Calculated properties

We ran r2SCAN+U on La4MgMn3O12 (P-1) (remark: has imaginary modes) and found that its phonon ω_min (imaginary modes negative) is -189 1/cm.
When Ba₂IrO₄ (I4/mmm, no. 139) is calculated with r2SCAN (remark: has imaginary modes), the phonon ω_min (imaginary modes negative) is -103 1/cm.
When La₃ScAl₂O₉ (P3̄m1, no. 164) is calculated with r2SCAN (remark: has imaginary modes), the phonon ω_min (imaginary modes negative) is -187 1/cm and the highest lattice vibrational frequency is 822 1/cm.
When Na₃ErV₂O₈ (P2₁/c, no. 14) is calculated with r2SCAN (remark: has imaginary modes), the phonon ω_min (imaginary modes negative) is -35 1/cm, the highest lattice vibrational frequency is 969 1/cm and the maximum ω_LO(Γ) is 969 1/cm.
When TaS₅ (P2₁/m, no. 11) is calculated with r2SCAN+rVV10 (remark: has imaginary modes), the phonon ω_min (imaginary modes negative) is -86 1/cm and the highest lattice vibrational frequency is 533 1/cm.
When NaInPaCl₆ (P3̄1c, no. 163) is calculated with r2SCAN+rVV10 (remark: has imaginary modes), the phonon ω_min (imaginary modes negative) is -15 1/cm and the highest lattice vibrational frequency is 296 1/cm.
We ran r2SCAN+rVV10 on UO₂(SeO₃) (P2₁/m, no. 11) (remark: has imaginary modes) and found that its phonon ω_min (imaginary modes negative) is -58 1/cm, its highest lattice vibrational frequency is 1005 1/cm and its maximum ω_LO(Γ) is 1005 1/cm.